Calculated properties

Calculations on Sn impurity in strained Si(001) under Br (ε = +4%, Δμ_Br = −0.4 eV) with r²SCAN yield an E_surf of 0.692 J m-2, a Δμ at which the surface clears of -1.12 eV, a distance in Δμ to the closest phase boundary of 0.67 eV and a ΔE_seg of -0.156 eV.